DFT results

formula & space group & functional & remark & result \\
\hline
Li2Mg & Cmcm & MEAM (force field) & - & cell volume 248.2 Å³; number of formula units Z 4 \\
SiO2 & Fd-3m, no. 227 & PBE & - & cell volume 424.1 Å³; number of atoms in the cell 24; volume per atom 17.67 Å³ \\
KLi2As & Pmmn, no. 59 & r²SCAN & - & cell volume 186.1 Å³; number of formula units Z 2 \\
tetragonal WO3 & P4/nmm, no. 129 & PET-OMat-S (machine-learned potential) & doubtful & cell volume 114.8 Å³; number of formula units Z 2; volume per atom 14.35 Å³ \\
CaCu4Al & Cmmm, no. 65 & BEEF-vdW & - & cell volume 195.2 Å³; number of atoms in the cell 12 \\
Zr3S4Se2 & C2/m & r²SCAN+D3(BJ) & - & cell volume 428.9 Å³; number of formula units Z 2 \\
IrB3S3 & Cm, no. 8 & r²SCAN & - & cell volume 170.8 Å³; number of formula units Z 2; volume per atom 12.20 Å³ \\
TaW2 & I4/mmm, no. 139 & PET-OMAD-S (machine-learned potential) & - & cell volume 97.73 Å³; number of atoms in the cell 6 \\